First-principles data

Calculations on ML BiOI contacted by In(001) with r2SCAN+rVV10 yield a work of separation without relaxation of 0.315 J m⁻², a monolayer–substrate separation of 3.509 Å, a WF of the contact of 3.942 eV and a shift of the vacuum level caused by the 2D overlayer of 0.381 eV.

Calculations on ML SnO contacted by Sb(0001) with r2SCAN+rVV10 yield a work of separation without relaxation of 0.299 J m⁻², a monolayer–substrate separation of 2.994 Å, a WF of the contact of 4.213 eV and a shift of the vacuum level caused by the 2D overlayer of -0.251 eV.

Calculations on ML HfS₂ contacted by NiAl(110) with r2SCAN+rVV10 yield a work of separation without relaxation of 0.614 J m⁻², a monolayer–substrate separation of 2.368 Å, a WF of the contact of 4.887 eV and a shift of the vacuum level caused by the 2D overlayer of 0.096 eV.

Calculations on ML HfS₂ contacted by Pb(110) with r2SCAN+rVV10 yield a work of separation without relaxation of 0.479 J m⁻², a monolayer–substrate separation of 2.858 Å, a WF of the contact of 3.762 eV and a shift of the vacuum level caused by the 2D overlayer of 1.297 eV.

With r2SCAN+rVV10, we obtain for ML MoTe₂ contacted by Y(0001) a work of separation without relaxation of 1.76 J m⁻², a monolayer–substrate separation of 2.65 Å, a WF of the contact of 3.32 eV and a shift of the vacuum level caused by the 2D overlayer of 1.06 eV.

Calculations on ML BiOBr contacted by 1T-TaS₂ with r2SCAN+rVV10 yield a work of separation without relaxation of 0.233 J m⁻², a monolayer–substrate separation of 3.306 Å and a WF of the contact of 5.203 eV.

Calculations on ML GaSe contacted by NbSe₂ with r2SCAN+rVV10 yield a work of separation without relaxation of 0.254 J m⁻², a monolayer–substrate separation of 3.44 Å, a WF of the contact of 5.79 eV and a shift of the vacuum level caused by the 2D overlayer of -0.344 eV.

Calculations on ML BiOCl contacted by Cu(100) with r2SCAN+rVV10 yield a work of separation without relaxation of 0.458 J m⁻², a monolayer–substrate separation of 2.52 Å, a WF of the contact of 4.59 eV and a shift of the vacuum level caused by the 2D overlayer of -0.284 eV.

With r2SCAN+rVV10, we obtain for ML InSe contacted by NiAl(110) a work of separation without relaxation of 0.380 J m⁻², a monolayer–substrate separation of 3.05 Å, a WF of the contact of 4.86 eV and a shift of the vacuum level caused by the 2D overlayer of -0.253 eV.

Calculations on monolayer WSSe (S side down) on Os(0001) with r2SCAN+rVV10 yield a work of separation without relaxation of 1.518 J m⁻², a monolayer–substrate separation of 2.327 Å, a WF of the contact of 5.358 eV and a shift of the vacuum level caused by the 2D overlayer of -1.439 eV.

Calculations on ML ZrS₃ contacted by PtTe₂ with r2SCAN+rVV10 yield a work of separation without relaxation of 0.329 J m⁻², a monolayer–substrate separation of 3.20 Å, a WF of the contact of 4.40 eV and a shift of the vacuum level caused by the 2D overlayer of 0.383 eV.

With r2SCAN+rVV10, we obtain for ML PtTe₂ contacted by ZrC(100) a work of separation without relaxation of 0.729 J m⁻², a monolayer–substrate separation of 3.015 Å, a WF of the contact of 4.062 eV and a shift of the vacuum level caused by the 2D overlayer of 0.279 eV.

Calculations on ML SnS contacted by Rh(110) with r2SCAN+rVV10 (remark: the sheet didn't stay whole) yield a work of separation without relaxation of 3.524 J m⁻², a monolayer–substrate separation of 1.607 Å and a WF of the contact of 4.520 eV.

Calculations on ML GaTe contacted by ZrSiSe with r2SCAN+rVV10 yield a work of separation without relaxation of 0.280 J m⁻², a monolayer–substrate separation of 3.395 Å, a WF of the contact of 4.915 eV and a shift of the vacuum level caused by the 2D overlayer of -0.064 eV.

Calculations on ML GaSe contacted by Ag(110) with r2SCAN+rVV10 yield a work of separation without relaxation of 0.535 J m⁻², a monolayer–substrate separation of 2.596 Å, a WF of the contact of 4.143 eV and a shift of the vacuum level caused by the 2D overlayer of -0.262 eV.

Calculations on ML PtS₂ contacted by Sb(011̄2) with r2SCAN+rVV10 yield a work of separation without relaxation of 0.397 J m⁻², a monolayer–substrate separation of 3.23 Å, a WF of the contact of 4.30 eV and a shift of the vacuum level caused by the 2D overlayer of 0.622 eV.

Calculations on monolayer Bi2Te3 on TaSe2 with r2SCAN+rVV10 yield a work of separation without relaxation of 0.272 J m⁻², a monolayer–substrate separation of 3.42 Å, a WF of the contact of 5.62 eV and a shift of the vacuum level caused by the 2D overlayer of -0.273 eV.

With r2SCAN+rVV10, we obtain for monolayer ZrSe2 on Al(100) a work of separation without relaxation of 0.498 J m⁻², a monolayer–substrate separation of 2.804 Å, a WF of the contact of 4.406 eV and a shift of the vacuum level caused by the 2D overlayer of 0.692 eV.

Calculations on ML MoTe₂ contacted by 1T-TaS₂ with r2SCAN+rVV10 yield a work of separation without relaxation of 0.319 J m⁻², a monolayer–substrate separation of 3.47 Å, a WF of the contact of 5.19 eV and a shift of the vacuum level caused by the 2D overlayer of -0.322 eV.

Calculations on ML SnSe₂ contacted by Mg(101̄0) with r2SCAN+rVV10 (remark: the sheet didn't stay whole) yield a work of separation without relaxation of 7.579 J m⁻², a monolayer–substrate separation of -0.447 Å, a WF of the contact of 3.716 eV and a shift of the vacuum level caused by the 2D overlayer of 0.966 eV.

Calculations on ML WSSe (Se side down) contacted by Hf(0001) with r2SCAN+rVV10 yield a work of separation without relaxation of 1.800 J m⁻², a monolayer–substrate separation of 2.076 Å, a WF of the contact of 4.519 eV and a shift of the vacuum level caused by the 2D overlayer of 0.146 eV.

Calculations on ML MoTe₂ contacted by NiSi₂(110) with r2SCAN+rVV10 yield a work of separation without relaxation of 0.397 J m⁻², a monolayer–substrate separation of 3.41 Å, a WF of the contact of 4.84 eV and a shift of the vacuum level caused by the 2D overlayer of -0.332 eV.

With r2SCAN+rVV10, we obtain for monolayer MoS2 on Bi(01-12) a work of separation without relaxation of 0.362 J m⁻², a monolayer–substrate separation of 3.47 Å and a WF of the contact of 4.22 eV.

With r2SCAN+rVV10, we obtain for ML PtTe₂ contacted by Ag(111) a work of separation without relaxation of 0.966 J m⁻², a monolayer–substrate separation of 2.657 Å and a WF of the contact of 4.392 eV.

Calculations on ML SnS₂ contacted by TaS₂ with r2SCAN+rVV10 yield a work of separation without relaxation of 0.242 J m⁻², a monolayer–substrate separation of 3.31 Å, a WF of the contact of 6.13 eV and a shift of the vacuum level caused by the 2D overlayer of -0.0962 eV.

With r2SCAN+rVV10, we obtain for ML ZrS₃ contacted by Bi(0001) a work of separation without relaxation of 0.303 J m⁻², a monolayer–substrate separation of 3.29 Å, a WF of the contact of 4.07 eV and a shift of the vacuum level caused by the 2D overlayer of 0.680 eV.

Calculations on ML ZrS₂ contacted by NbS₂ with r2SCAN+rVV10 yield a work of separation without relaxation of 0.259 J m⁻², a monolayer–substrate separation of 3.244 Å, a WF of the contact of 6.292 eV and a shift of the vacuum level caused by the 2D overlayer of -0.097 eV.

With r2SCAN+rVV10, we obtain for ML SnSe contacted by Sb(011̄2) a work of separation without relaxation of 0.456 J m⁻², a monolayer–substrate separation of 3.33 Å, a WF of the contact of 4.22 eV and a shift of the vacuum level caused by the 2D overlayer of -0.0454 eV.

Calculations on ML α-In₂Se₃ (tetrahedral In down) contacted by CoSi₂(111) with r2SCAN+rVV10 yield a work of separation without relaxation of 0.313 J m⁻², a monolayer–substrate separation of 3.113 Å, a WF of the contact of 5.086 eV and a shift of the vacuum level caused by the 2D overlayer of 0.907 eV.

With r2SCAN+rVV10, we obtain for ML HfSe₂ contacted by Td-WTe₂ a work of separation without relaxation of 0.252 J m⁻², a monolayer–substrate separation of 3.43 Å, a WF of the contact of 4.52 eV and a shift of the vacuum level caused by the 2D overlayer of 0.474 eV.

Calculations on monolayer α-In2Se3 (tetrahedral In down) on Ni(100) with r2SCAN+rVV10 (remark: the sheet didn't stay whole) yield a work of separation without relaxation of 3.79 J m⁻², a monolayer–substrate separation of 1.73 Å, a WF of the contact of 5.09 eV and a shift of the vacuum level caused by the 2D overlayer of 0.221 eV.

With r2SCAN+rVV10, we obtain for monolayer TiS3 on Sn(101) a work of separation without relaxation of 0.436 J m⁻², a monolayer–substrate separation of 3.03 Å, a WF of the contact of 4.23 eV and a shift of the vacuum level caused by the 2D overlayer of 0.731 eV.